Computed values

crystal  symmetry  method  result
GaOs  Pm-3m, cubic  PET-OMat-S (machine-learned potential)  conventional cell volume 28.40 Å³; number of formula units Z 1; volume per atom 14.20 Å³
CrCdF6  R-3, rhombohedral  PET-OMat-S (machine-learned potential)  unit-cell volume (hexagonal axes, Z = 3) 366.1 Å³
ZnPb4SeTe4  I4/mmm, tetragonal  DFT-PBEsol  unit cell volume 623.3 Å³; number of formula units Z 2; volume per atom 31.16 Å³
mullite-type Fe4Bi2O9  -  r2SCAN+U  unit-cell volume 410.4 Å³; number of atoms in the cell 30
PbSc3S4  Pm-3m, cubic  DFT (LDA)  cell volume V (Z = 1) 150.1 Å³
Zr2CN  P3m1, trigonal  r2SCAN+SOC  unit-cell volume 151.0 Å³; number of formula units Z 3
Ge2Bi2Te5  Cm, monoclinic  PET-OMat-S (machine-learned potential)  volume of the conventional unit cell 615.7 Å³; number of atoms in the cell 18
NiPdCoMn  Pmm2, orthorhombic  DFT-PBE  unit cell volume 51.31 Å³; number of atoms in the cell 4; volume per atom 12.83 Å³
MgLaSi  I4_1md, tetragonal  MACE-MPA-0 (machine-learned potential)  volume of the unit cell 304.9 Å³; number of atoms in the cell 12
PrMg  Pm-3m  DFT (r2SCAN)  cell volume V 60.38 Å³; number of atoms in the cell 2; volume per atom 30.19 Å³
Mo3TiC3N  P3m1, trigonal  DFT-PBEsol  cell volume V 81.27 Å³; number of atoms in the cell 8
cubic Pt3Zr  -  PET-OMAD-S (machine-learned potential)  unit cell volume (Z = 1) 63.74 Å³
ZrHfGe  P4/nmm, tetragonal  DFT (r2SCAN)  cell volume V 118.3 Å³; number of formula units Z 2
Hf2TiAlC4  Pmmm  DFT (r2SCAN)  volume of the conventional unit cell (Z = 1) 91.20 Å³; volume per atom 11.40 Å³
AgMg2GaSe4  Pmn21  CHGNet 0.3.0 (machine-learned potential)  unit cell volume (16 atoms) 422.9 Å³
LaAu4Zn  F-43m  r2SCAN+D3(BJ)  cell volume 483.4 Å³; number of atoms in the cell 24
Ir3La5Ba  C2/m, monoclinic  DFT (r2SCAN)  cell volume 2557 Å³; number of atoms in the cell 72
Hg3CdTe4  Amm2, orthorhombic  MS1  unit cell volume 555.6 Å³; number of formula units Z 2
cobalt(II) fluoride (CoF2)  P4_2/mnm, tetragonal  PW91  volume of the unit cell 71.73 Å³; number of atoms in the cell 6
NaRb5S2Te  P4/mmm, tetragonal  DFT-PBEsol  unit cell volume (9 atoms) 434.2 Å³
Hf2LaKO6  Amm2, orthorhombic  DFT (r2SCAN)  cell volume (Z = 2) 277.6 Å³
InS  P63/mmc  PBE+D3(BJ)  conventional cell volume 210.9 Å³; number of formula units Z 4
sodium sulfite (Na2SO3)  P-3, trigonal  DFT (r2SCAN)  unit cell volume (12 atoms) 155.6 Å³
CTe2  Pbcn  HSE06+D3  volume of the unit cell (Z = 4) 464.4 Å³
La5AsTe5  C2/m  r2SCAN+rVV10  unit cell volume (22 atoms) 782.8 Å³; volume per atom 35.58 Å³
NbZr2CN2  I4mm  DFT (r2SCAN)  conventional cell volume 143.0 Å³; number of atoms in the cell 12
W5SrGe3  Cmcm, orthorhombic  DFT (r2SCAN)  cell volume V 656.6 Å³; number of atoms in the cell 36
Zn2Mg2S3Se  P3m1, trigonal  DFT-PBEsol  unit cell volume 173.1 Å³; number of formula units Z 1; volume per atom 21.64 Å³
Bi2RaO6  P-31m, trigonal  PET-MAD-S 1.6 (machine-learned potential)  volume of the conventional unit cell 160.0 Å³; number of formula units Z 1; volume per atom 17.77 Å³
La2TbAg  P4/mmm  MACE-MPA-0 (machine-learned potential)  unit cell volume 126.5 Å³; number of formula units Z 1
VMnNaO4  Pnma, orthorhombic  r2SCAN+U  unit cell volume 346.4 Å³; number of formula units Z 4
SnCu3  I4/mmm, tetragonal  r2SCAN+rVV10  volume of the unit cell (8 atoms) 110.4 Å³